Simulation summary

| compound | symmetry | method | remark | result |
|---|---|---|---|---|
| monoclinic Bi5Se5S2 | C2/m, No. 12 | r²SCAN+rVV10 | - | elastic constant (C44) 9.9 GPa; elastic constant (C55) 14.0 GPa; elastic constant (C66) 23.0 GPa; elastic constant (C15) 1.4 GPa; elastic constant (C25) -1.4 GPa; elastic constant (C35) -3.0 GPa |
| RbTiI3 | P1 | r²SCAN+U+rVV10 | - | elastic constant (C11) 21.2 GPa; elastic constant (C12) 10.5 GPa; elastic constant (C13) 10.5 GPa; elastic constant (C22) 24.2 GPa; elastic constant (C23) 11.4 GPa; elastic constant (C33) 23.9 GPa |
| Sc3RhGa3 | C2/m | r2SCAN | - | elastic constant (C46) -3.0 GPa |
| monoclinic C7H12O2 | P2_1, No. 4 | r²SCAN+rVV10 | - | elastic constant (C11) 22.1 GPa; elastic constant (C12) 7.8 GPa; elastic constant (C13) 5.1 GPa; elastic constant (C22) 15.7 GPa; elastic constant (C23) 6.8 GPa; elastic constant (C33) 29.2 GPa |
| tetragonal HgZnTe2 | I-42d, No. 122 | r²SCAN+rVV10 | - | elastic constant (C11) 63.1 GPa; elastic constant (C12) 40.2 GPa; elastic constant (C13) 40.1 GPa; elastic constant (C33) 61.7 GPa; elastic constant (C44) 26.1 GPa; elastic constant (C66) 26.5 GPa |
| Sn2GeF6 | P-1 | r2SCAN | - | elastic constant (C11) 21.9 GPa; elastic constant (C12) 8.7 GPa; elastic constant (C13) 5.4 GPa; elastic constant (C22) 35.9 GPa; elastic constant (C23) 4.9 GPa; elastic constant (C33) 50.1 GPa |
| monoclinic Ag2In2TeS3 | C2, No. 5 | r²SCAN+rVV10 and r²SCAN | - | elastic constant (C46) -1.1 GPa |
| rhombohedral BaSnF6 | R-3m, No. 166 | r2SCAN | - | elastic constant (C11) 97.7 GPa; elastic constant (C12) 44.4 GPa; elastic constant (C13) 27.5 GPa; elastic constant (C33) 115 GPa; elastic constant (C44) 17.9 GPa; elastic constant (C14) -3.1 GPa |
| CsDyGeI6 | P312 | r²SCAN+rVV10 | - | elastic constant (C11) 23.1 GPa; elastic constant (C12) 11.8 GPa; elastic constant (C13) 10.1 GPa; elastic constant (C33) 8.8 GPa; elastic constant (C44) 5.6 GPa; elastic constant (C15) 3.2 GPa |
| La3Pd4Si2 | C2/m | r2SCAN | - | elastic constant (C11) 102 GPa; elastic constant (C12) 67.2 GPa; elastic constant (C13) 66.1 GPa; elastic constant (C22) 143 GPa; elastic constant (C23) 68.6 GPa; elastic constant (C33) 118 GPa |
| triclinic Ga3Al2 | P-1, No. 2 | r2SCAN | - | elastic constant (C45) 0.7 GPa; elastic constant (C46) 0.4 GPa; elastic constant (C56) 0.4 GPa |
| monoclinic RbKFe2S4 | C2, No. 5 | r²SCAN+rVV10 | - | elastic constant (C44) 4.2 GPa; elastic constant (C55) 19.1 GPa; elastic constant (C66) 11.8 GPa; elastic constant (C15) -6.5 GPa; elastic constant (C25) -1.1 GPa; elastic constant (C35) -7.2 GPa |
| BaFe4Sb2O12 | I4/m | r²SCAN+U | elastically unstable | elastic constant (C16) -27.1 GPa |
| BiPO4 | P21/m | r2SCAN | - | elastic constant (C46) 13.8 GPa |
| Ni2Ru | C2/m | r2SCAN | - | elastic constant (C44) 162 GPa; elastic constant (C55) 97.4 GPa; elastic constant (C66) 159 GPa; elastic constant (C15) 29.3 GPa; elastic constant (C25) 7.7 GPa; elastic constant (C35) -50.7 GPa |
| orthorhombic Ba2CuGeSi2 | Fmmm, No. 69 | r2SCAN | - | elastic constant (C44) 34.7 GPa; elastic constant (C55) 49.2 GPa; elastic constant (C66) 35.1 GPa |
| orthorhombic Sc3Mg2Cu2 | Cmmm, No. 65 | r2SCAN | - | elastic constant (C11) 81.7 GPa; elastic constant (C12) 58.9 GPa; elastic constant (C13) 59.8 GPa; elastic constant (C22) 96.3 GPa; elastic constant (C23) 30.2 GPa; elastic constant (C33) 81.9 GPa |
| monoclinic Ba3B6O11F2 | P2_1, No. 4 | r2SCAN | - | elastic constant (C11) 150 GPa; elastic constant (C12) 47.5 GPa; elastic constant (C13) 72.2 GPa; elastic constant (C22) 207 GPa; elastic constant (C23) 78.0 GPa; elastic constant (C33) 112 GPa |
| orthorhombic CaMgPd | Pnma, No. 62 | r2SCAN | - | elastic constant (C11) 85.1 GPa; elastic constant (C12) 41.8 GPa; elastic constant (C13) 34.5 GPa; elastic constant (C22) 75.9 GPa; elastic constant (C23) 48.6 GPa; elastic constant (C33) 81.5 GPa |
| orthorhombic Na2SrVO(PO4)2 | Pnma, No. 62 | r²SCAN+U | - | elastic constant (C11) 156 GPa; elastic constant (C12) 44.3 GPa; elastic constant (C13) 48.8 GPa; elastic constant (C22) 168 GPa; elastic constant (C23) 71.2 GPa; elastic constant (C33) 143 GPa |
| monoclinic AgRhF4 | C2/c, No. 15 | r2SCAN | - | elastic constant (C46) -5.5 GPa |
| monoclinic C8H6Cl2CuN2 | C2/m, No. 12 | r²SCAN+rVV10 | - | elastic constant (C11) 18.7 GPa; elastic constant (C12) 11.7 GPa; elastic constant (C13) 14.6 GPa; elastic constant (C22) 117 GPa; elastic constant (C23) 17.3 GPa; elastic constant (C33) 28.0 GPa |
| tetragonal Hf4FeRh3 | P4/mmm, No. 123 | r2SCAN | - | elastic constant (C11) 219 GPa; elastic constant (C12) 163 GPa; elastic constant (C13) 128 GPa; elastic constant (C33) 278 GPa; elastic constant (C44) 56.9 GPa; elastic constant (C66) 60.1 GPa |
| cubic La6CBi2N | Fm-3m, No. 225 | r²SCAN+rVV10 | - | elastic constant (C11) 139 GPa; elastic constant (C12) 39.3 GPa; elastic constant (C44) 35.4 GPa |
| CaPdPt2O6 | Cmmm | r2SCAN | - | elastic constant (C11) 358 GPa; elastic constant (C12) 166 GPa; elastic constant (C13) 108 GPa; elastic constant (C22) 324 GPa; elastic constant (C23) 135 GPa; elastic constant (C33) 323 GPa |
| monoclinic Ba8MgAu4 | C2/m, No. 12 | r2SCAN | - | elastic constant (C46) 1.5 GPa |
| monoclinic AgC3O5N5 | P2_1/c, No. 14 | r2SCAN | - | elastic constant (C11) 20.8 GPa; elastic constant (C12) 5.9 GPa; elastic constant (C13) 20.5 GPa; elastic constant (C22) 12.0 GPa; elastic constant (C23) 9.7 GPa; elastic constant (C33) 41.9 GPa |
| monoclinic WMo3 | Cm, No. 8 | r2SCAN | - | elastic constant (C11) 458 GPa; elastic constant (C12) 225 GPa; elastic constant (C13) 167 GPa; elastic constant (C22) 459 GPa; elastic constant (C23) 167 GPa; elastic constant (C33) 519 GPa |
| orthorhombic TiNb3Mo4 | Pmmm, No. 47 | r2SCAN | - | elastic constant (C11) 335 GPa; elastic constant (C12) 153 GPa; elastic constant (C13) 150 GPa; elastic constant (C22) 274 GPa; elastic constant (C23) 204 GPa; elastic constant (C33) 284 GPa |
| Ca2Rh4Ga3Sn | P-4m2 | r2SCAN | - | elastic constant (C11) 147 GPa; elastic constant (C12) 79.5 GPa; elastic constant (C13) 100 GPa; elastic constant (C33) 144 GPa; elastic constant (C44) 21.2 GPa; elastic constant (C66) 37.9 GPa |
| monoclinic Cu3AsSe3S | Cm, No. 8 | r2SCAN | - | elastic constant (C11) 112 GPa; elastic constant (C12) 38.6 GPa; elastic constant (C13) 58.8 GPa; elastic constant (C22) 118 GPa; elastic constant (C23) 60.3 GPa; elastic constant (C33) 93.7 GPa |
| tetragonal LiErO2 | - | r2SCAN | - | elastic constant (C11) 264 GPa; elastic constant (C12) 130 GPa; elastic constant (C13) 83.8 GPa; elastic constant (C33) 93.6 GPa; elastic constant (C44) 65.7 GPa; elastic constant (C66) 94.2 GPa |